Simulation summary

| Formula | Symmetry | System | Method | Result |
|---|---|---|---|---|
| Sr2Ru0.733Rh0.267O4 | I4/mmm, No. 139 | disordered solid solution | r2SCAN | E_mix -17.8 meV/atom; alloy interaction parameter -0.636 eV per shared site; total spin moment per atom 0.25 Bohr magnetons per atom; crystallographic density Dx 5.88 g/cc; relative volume of mixing ΔV_mix/V_Vegard 0.4 % |
| Ag1.875Cu1.125PS4 | Pmn21 | random alloy | r2SCAN | E_mix 16.6 meV/atom; alloy interaction parameter 0.189 eV per shared site; crystallographic density Dx 4.56 g/cc; relative volume of mixing ΔV_mix/V_Vegard -0.4 % |